Calculated properties

At the DFT (PBEsol) level, rhombohedral SrBi2HfO6 (space group R3) shows a lowest zone-centre optic mode frequency (negative when imaginary) of 75.02 cm⁻¹, an orientationally averaged electronic relative permittivity εr,∞ of 5.643, a static refractive index n(0) averaged over directions of 2.376 and a linear birefringence (e-ray index minus o-ray index) of -0.077.